compound & symmetry & functional & result \\
\hline
HfPt2Au & P4/mmm & r2SCAN+SOC & volume of the unit cell 68.11 Å³; number of atoms in the cell 4 \\
Sr2Ag2CoO2Se2 & I4/mmm & HSE06 hybrid DFT & unit cell volume 331.1 Å³; number of atoms in the cell 18 \\